## Ni2PtGa (P4/mmm, No. 123)
r2SCAN meta-GGA results
magnetic moment at the Ni site: 0.51 μ_B
magnetic moment at the Pt site: 0.11 μ_B

## Ta2Mo5 (I4/mmm)
HSE06 hybrid DFT results
formation energy: -0.2 eV atom⁻¹

## CoTiF6 (C2/m, No. 12)
r²SCAN+U results
energy separation to the next valence band of the same spin: 0.02 eV

## KAlSe2 (I-42d, No. 122), 6 GPa
MACE-MPA-0+D3(BJ) (machine-learned potential) results
volume per atom: 24 A^3/atom

## Ca8LaPt6 (R-3, No. 148)
r2SCAN meta-GGA results
volume-normalised absorption cross-section of a small spherical particle in water over 400–700 nm: 23 μm²/μm³
volume-normalised absorption cross-section of a small spherical particle in water over 700–1350 nm: 7.5 μm²/μm³

## SrCo4B4 (P42/n, No. 86)
r²SCAN + SOC results
cobalt orbital moment m_orb for S ∥ c: 0.014 μ_B

## Eu(H2PO4)2 (P1, No. 1)
r²SCAN+rVV10 results
energy separation to the next valence band of the same spin: 0.00 eV

## C17H13ClN4O (P-1, No. 2)
r²SCAN+rVV10 results
volume per atom: 10 A^3/atom

## V3Nb2Al (P4/mmm, No. 123)
HSE06 hybrid DFT results
lowest zone-center optical phonon frequency (negative if imaginary): 85.65 cm^-1

## Na3TbDy2O6 (C2/m)
r2SCAN meta-GGA results
splitting of the top two valence bands: 0.00 eV

## Cu6OF11 (P1, No. 1)
r2SCAN meta-GGA results
elastic modulus c45: 2.5 GPa
elastic modulus c46: -16.6 GPa
elastic modulus c56: -1.2 GPa

## K4CuAgSbBi (Cm, No. 8)
DFT (PBEsol) results
bulk modulus B0: 18 GPa

## RbFeTiS3 (Cmcm)
r²SCAN shifted to the HSE06 gap results
refractive index at 589 nm for light polarized along a: 2.54
refractive index for 589 nm light polarised parallel to the b-axis: 2.52
c-axis refractive index at 589 nm: 1.35

## ZrIr2Si2 (I4/mmm, No. 139)
r2SCAN meta-GGA results
volume-normalised absorption cross-section of a small spherical particle in water over 400–700 nm: 17 μm²/μm³
volume-normalised absorption cross-section of a small spherical particle in water over 700–1350 nm: 5.4 μm²/μm³

## BaNiGe (P213)
r2SCAN meta-GGA results
magnitude of CQ(Ni): 5.47 MHz
frequency of the uppermost Ni NQR line: 2.74 MHz
principal EFG component Vzz at the Ge site: 11.2 ×10²¹ V/m²
germanium electric field gradient (EFG) asymmetry parameter: 0.00
magnitude of CQ(Ge): 53.1 MHz
frequency of the uppermost Ge NQR line: 8.85 MHz

## kawazulite (Bi2Te2Se), under uniaxial strain of +1.5% in the [11-20] direction
LDA (VWN) results
remark: doubtful: the gap is so narrow that the bands may be crossed or inverted
theoretical E_gap: 0.1 eV
measured: unstrained Bi2Te2Se (R-3m): band gap = 0.29 eV (maximum of Bi2Te3-Bi2Se3 alloy series, near this composition)

## Nb2Ru(10-10) surface (P-3m1, No. 164), film thickness 11.7 Å
DFT-LDA results
theoretical E_gap: 0.0 eV

## CsBH2F2 (P1, No. 1)
r2SCAN meta-GGA results
conduction-band effective mass: 0.98 m_e

## brannerite-type CoV2O6
r²SCAN+U results
remark: without scattering by spins
κL along a at 300 K (BTE, r2SCAN+U): 4.03 W/(m·K)
κ_lat,b (300 K, BTE, r²SCAN+U): 6.78 W/(m·K)
c-axis lattice thermal conductivity at 300 K from the Boltzmann transport equation with r2SCAN+U: 3.94 W/(m·K)
phonon thermal conductivity κph in the direction where it is highest, from the Boltzmann equation with r2SCAN+U at 300 K: 6.78 W/(m·K)
r2SCAN+U BTE mean phonon thermal conductivity at 300 K neglecting phonon-isotope scattering: 4.69 W/(m·K)

## InGaBi (P21/m, No. 11)
r²SCAN+rVV10 results
reflectance at a wavelength of 450 nm: 81 %
reflectance at a wavelength of 550 nm: 78 %
reflectance at a wavelength of 633 nm: 77 %
reflectance at a wavelength of 650 nm: 76 %

## SnRuTe(10-1) surface (P21/c, No. 14), outermost layer Sn, subsurface Te, from the bulk band edges
HSE06 hybrid DFT results
surface ionization energy: 4.7 eV

## C18H14N2 (Pc, No. 7)
r²SCAN+rVV10 shifted to the HSE06 gap results
refractive index extrapolated to infinite wavelength: 1.85
optical permittivity ε_opt: 3.42
index of refraction n for 589 nm light: 1.92
long-wavelength birefringence: 0.215
optical birefringence at 589 nm: 0.253
Abbe value: 15

## TaNbVRu (P4mm, No. 99)
r2SCAN meta-GGA results
magnitude of CQ(Nb): 3.77 MHz
frequency of the uppermost Nb NQR line: 0.629 MHz
principal EFG component Vzz at the V site: 3.76 ×10²¹ V/m²
vanadium electric field gradient (EFG) asymmetry parameter: 0.00
magnitude of CQ(V): 4.73 MHz
frequency of the uppermost V NQR line: 1.01 MHz

## C8H20Cl4O6Tc (Fdd2)
r²SCAN+rVV10 results
energy above the ground-state hull: 137 meV atom⁻¹
cohesive energy per atom: 4.09 eV atom⁻¹
crystal density: 1.90 g/cm3